Si0.514B0.486:H glass (28 at.% H, 2.081 g/cm3) was studied in r2SCAN+rVV10 (remark: a learned potential made the glass), where its harmonic phonon specific heat at 100 K equals 0.283 J/(g K), its harmonic phonon specific heat at 150 K equals 0.467 J/(g K), its harmonic phonon specific heat at 200 K equals 0.641 J/(g K), its harmonic phonon specific heat at 250 K equals 0.795 J/(g K), its harmonic phonon specific heat at 300 K equals 0.927 J/(g K) and its harmonic phonon specific heat at 400 K equals 1.12 J/(g K).
Within r2SCAN+rVV10, amorphous In46Ge22Sn19Zn13 oxide (remark: a learned potential made the glass) is found to have a harmonic phonon specific heat at 500 K of 0.467 J/(g K) and a harmonic phonon specific heat at 600 K of 0.482 J/(g K).
Si-Mg-O glass (cation ratio Si:Mg = 85:15) was studied in r2SCAN+rVV10 (remark: a learned potential made the glass), where its harmonic phonon specific heat at 100 K equals 0.270 J/(g K), its harmonic phonon specific heat at 150 K equals 0.425 J/(g K), its harmonic phonon specific heat at 200 K equals 0.555 J/(g K), its harmonic phonon specific heat at 250 K equals 0.663 J/(g K), its harmonic phonon specific heat at 300 K equals 0.753 J/(g K) and its harmonic phonon specific heat at 400 K equals 0.890 J/(g K).
Within r2SCAN+rVV10, aluminum titanium zirconium bismuth oxide glass (Al0.52Ti0.26Zr0.13Bi0.09O1.695) (remark: a learned potential made the glass) is found to have a harmonic phonon specific heat at 100 K of 0.191 J/(g K), a harmonic phonon specific heat at 150 K of 0.313 J/(g K), a harmonic phonon specific heat at 200 K of 0.415 J/(g K), a harmonic phonon specific heat at 250 K of 0.496 J/(g K), a harmonic phonon specific heat at 300 K of 0.558 J/(g K) and a harmonic phonon specific heat at 400 K of 0.640 J/(g K).
amorphous As31Se52Te17 was studied in r2SCAN+rVV10 (remark: a learned potential made the glass), where its harmonic phonon specific heat at 100 K equals 0.212 J/(g K), its harmonic phonon specific heat at 150 K equals 0.247 J/(g K), its harmonic phonon specific heat at 200 K equals 0.264 J/(g K), its harmonic phonon specific heat at 250 K equals 0.273 J/(g K), its harmonic phonon specific heat at 300 K equals 0.278 J/(g K) and its harmonic phonon specific heat at 400 K equals 0.283 J/(g K).
amorphous Zr71Ti14Al9Hf6 oxide was studied in r2SCAN+rVV10 (remark: a learned potential made the glass), where its harmonic phonon specific heat at 500 K equals 0.564 J/(g K) and its harmonic phonon specific heat at 600 K equals 0.584 J/(g K).
Within r2SCAN, non-crystalline Fe-B-Ti (24 at.% B and 20 at.% Ti, balance Fe) (remark: a learned potential made the glass) is found to have a harmonic phonon specific heat at 100 K of 0.239 J/(g K), a harmonic phonon specific heat at 150 K of 0.347 J/(g K), a harmonic phonon specific heat at 200 K of 0.414 J/(g K), a harmonic phonon specific heat at 250 K of 0.456 J/(g K), a harmonic phonon specific heat at 300 K of 0.485 J/(g K) and a harmonic phonon specific heat at 400 K of 0.519 J/(g K).
Within r2SCAN, non-crystalline Ti-Ta-Ni (33 at.% Ta and 8 at.% Ni, balance Ti) (remark: a learned potential made the glass; some cells are partly ordered) is found to have a harmonic phonon specific heat at 500 K of 0.263 J/(g K) and a harmonic phonon specific heat at 600 K of 0.265 J/(g K).
Se-Te-Sb-Ge glass (28 at.% Te, 19 at.% Sb and 12 at.% Ge, balance Se) was studied in r2SCAN+rVV10 (remark: a learned potential made the glass), where its harmonic phonon specific heat at 100 K equals 0.190 J/(g K), its harmonic phonon specific heat at 150 K equals 0.217 J/(g K), its harmonic phonon specific heat at 200 K equals 0.230 J/(g K), its harmonic phonon specific heat at 250 K equals 0.237 J/(g K), its harmonic phonon specific heat at 300 K equals 0.240 J/(g K) and its harmonic phonon specific heat at 400 K equals 0.244 J/(g K).
Se-Sb-Ge glass (23 at.% Sb and 14 at.% Ge, balance Se) was studied in r2SCAN+rVV10 (remark: a learned potential made the glass), where its harmonic phonon specific heat at 500 K equals 0.279 J/(g K) and its harmonic phonon specific heat at 600 K equals 0.280 J/(g K).
Ga3S7 glass was studied in r2SCAN+rVV10 (remark: a learned potential made the glass), where its harmonic phonon specific heat at 100 K equals 0.295 J/(g K), its harmonic phonon specific heat at 150 K equals 0.390 J/(g K), its harmonic phonon specific heat at 200 K equals 0.450 J/(g K), its harmonic phonon specific heat at 250 K equals 0.486 J/(g K), its harmonic phonon specific heat at 300 K equals 0.510 J/(g K) and its harmonic phonon specific heat at 400 K equals 0.536 J/(g K).
Within r2SCAN, non-crystalline Fe-B-Co (13 at.% B and 10 at.% Co, balance Fe) (remark: a learned potential made the glass) is found to have a harmonic phonon specific heat at 100 K of 0.235 J/(g K), a harmonic phonon specific heat at 150 K of 0.330 J/(g K), a harmonic phonon specific heat at 200 K of 0.383 J/(g K), a harmonic phonon specific heat at 250 K of 0.416 J/(g K), a harmonic phonon specific heat at 300 K of 0.436 J/(g K) and a harmonic phonon specific heat at 400 K of 0.459 J/(g K).
Se-As-Te glass (23 at.% As and 16 at.% Te, balance Se) was studied in r2SCAN+rVV10 (remark: a learned potential made the glass), where its harmonic phonon specific heat at 500 K equals 0.286 J/(g K) and its harmonic phonon specific heat at 600 K equals 0.287 J/(g K).
non-crystalline Fe-B-Ge (12 at.% B and 8 at.% Ge, balance Fe) was studied in r2SCAN (remark: a learned potential made the glass), where its harmonic phonon specific heat at 500 K equals 0.459 J/(g K) and its harmonic phonon specific heat at 600 K equals 0.466 J/(g K).
Te-S-Ge glass (35 at.% S and 13 at.% Ge, balance Te) was studied in r2SCAN+rVV10 (remark: a learned potential made the glass), where its harmonic phonon specific heat at 100 K equals 0.197 J/(g K), its harmonic phonon specific heat at 150 K equals 0.231 J/(g K), its harmonic phonon specific heat at 200 K equals 0.250 J/(g K), its harmonic phonon specific heat at 250 K equals 0.261 J/(g K), its harmonic phonon specific heat at 300 K equals 0.268 J/(g K) and its harmonic phonon specific heat at 400 K equals 0.276 J/(g K).
Within r2SCAN+rVV10, amorphous Al54Hf26Si12Y8 oxide (remark: a learned potential made the glass) is found to have a harmonic phonon specific heat at 500 K of 0.578 J/(g K) and a harmonic phonon specific heat at 600 K of 0.605 J/(g K).
Within r2SCAN+rVV10, Te-Ge-Se glass (35 at.% Ge and 21 at.% Se, balance Te) (remark: a learned potential made the glass) is found to have a harmonic phonon specific heat at 500 K of 0.250 J/(g K) and a harmonic phonon specific heat at 600 K of 0.252 J/(g K).
Within r2SCAN+rVV10, silicon boron potassium oxide glass (Si0.5B0.45K0.05O1.7) (remark: a learned potential made the glass; the cells have voids) is found to have a harmonic phonon specific heat at 100 K of 0.308 J/(g K), a harmonic phonon specific heat at 150 K of 0.455 J/(g K), a harmonic phonon specific heat at 200 K of 0.582 J/(g K), a harmonic phonon specific heat at 250 K of 0.692 J/(g K), a harmonic phonon specific heat at 300 K of 0.787 J/(g K) and a harmonic phonon specific heat at 400 K of 0.940 J/(g K).
amorphous W64B36 was studied in r2SCAN (remark: a learned potential made the glass), where its harmonic phonon specific heat at 500 K equals 0.188 J/(g K) and its harmonic phonon specific heat at 600 K equals 0.193 J/(g K).